First-principles data

- TiSi (space group Fm3̄m): DFT-LDA unit cell volume (Z = 4) 124.3 Å³